Within MACE-MPA-0 (machine-learned potential), MgCd3Hf4N8 (magnesium cadmium hafnium nitride) (C2) is found to have a cell volume V of 494.2 Å³ and a number of formula units Z of 2.